Compound & Space group & Theory & Result \\
\hline
SiCO$_4$ & C2 & MACE-MPA-0+D3(BJ) (machine-learned potential) & unit cell volume (24 atoms) 328.5 Å³; volume per atom 13.69 Å³ \\
CSi$_3$ & R3m & GGA-PBE & cell volume (hexagonal axes) 177.7 Å³; number of atoms in the cell 12; volume per atom 14.81 Å³ \\
LuFeGa5 & P4/mmm & r2SCAN meta-GGA & volume of the conventional unit cell (7 atoms) 117.7 Å³ \\
Hf$_4$ZrTiN$_4$ & P2/m & GGA-PBEsol & volume of the conventional unit cell 133.0 Å³; number of formula units Z 1 \\
AgHF2 & P63/mmc & r2SCAN meta-GGA & cell volume (8 atoms) 111.8 Å³ \\
MoZn$_6$ & C2/m & r2SCAN meta-GGA & volume of the conventional unit cell 200.3 Å³; number of atoms in the cell 14 \\
KBa$_2$VO$_5$ & Cc & r2SCAN meta-GGA & volume of the conventional unit cell (36 atoms) 626.8 Å³; volume per atom 17.41 Å³ \\
ZnSiO$_3$ & R$\bar{3}$c & HSE06 hybrid DFT & unit cell volume (hexagonal axes) 250.4 Å³; number of atoms in the cell 30 \\
Y$_3$NiHfN$_5$ & P$\bar{1}$ & r2SCAN meta-GGA & unit-cell volume 509.2 Å³; number of formula units Z 4 \\
BaPd$_4$P$_2$ & P4$_2$/mnm & r2SCAN meta-GGA & volume of the conventional unit cell 248.4 Å³; number of formula units Z 2 \\
LiMgBN$_2$ & I$\bar{4}$m2 & GGA-PBE & volume of the conventional unit cell 128.9 Å³; number of formula units Z 2 \\
MgZn3O4 & P3m1 & GGA-PBE & unit cell volume 98.77 Å³; number of formula units Z 1 \\
Pb$_3$Zn$_2$Se$_2$Te$_3$ & R3m & HSE06 hybrid DFT & unit-cell volume (hexagonal axes) 1068 Å³; number of atoms in the cell 30; volume per atom 35.59 Å³ \\
Pd2PtAs & Pnma & r2SCAN meta-GGA & unit cell volume 252.5 Å³; number of formula units Z 4 \\
ZrInN2 & P4/mmm & PET-OMAD-S (machine-learned potential) & volume of the unit cell (Z = 1) 49.65 Å³ \\
NbWO$_4$ & Cmmm & PET-OMAD-S (machine-learned potential) & unit cell volume 135.8 Å³; number of atoms in the cell 12 \\
B3 AlAs & - & GGA-PBEsol & unit cell volume 183.7 Å³; number of formula units Z 4 \\
Ag$_2$Al$_2$SSe$_3$ & C2 & r2SCAN meta-GGA & volume of the conventional unit cell 378.8 Å³; number of atoms in the cell 16 \\
Rb$_3$YCl$_6$ & P2$_1$/c & HSE06 hybrid DFT & volume of the conventional unit cell (20 atoms) 702.8 Å³ \\
Ag$_2$CdSnS$_4$ & Pmn2$_1$ & r²SCAN+rVV10 & volume of the conventional unit cell 386.9 Å³; number of atoms in the cell 16 \\
TlLuS$_2$ & R$\bar{3}$m & r²SCAN+rVV10 & unit cell volume (hexagonal axes) 296.5 Å³; number of formula units Z 3 \\
HoMn$_2$Si$_2$ & I4/mmm & r2SCAN meta-GGA & unit cell volume 156.0 Å³; number of formula units Z 2; volume per atom 15.60 Å³ \\
Ba2NiTcO6 & R-3m & r²SCAN+U & cell volume V (hexagonal axes, Z = 6) 810.0 Å³; volume per atom 13.50 Å³ \\
NaLiCu$_2$TiSe$_4$ & P$\bar{4}$2m & GGA-PBE & unit-cell volume 217.2 Å³; number of formula units Z 1 \\